Crystal & Space group & Theory & Superconducting gap Δ [meV] & London magnetic penetration depth [nm] & Coherence length ξ [nm] & Electronic heat capacity coefficient renormalised by electron-phonon coupling [mJ/(K² mol of formula units)] & N(E_F) for both spins [per eV per atom] & Intraband plasma frequency Ω_p [eV] \\
\hline
La2CuSb4 & P-4m2 & r2SCAN meta-GGA & 0.022 & 50 & 5500 & 8.3 & 0.36 & 4.6 \\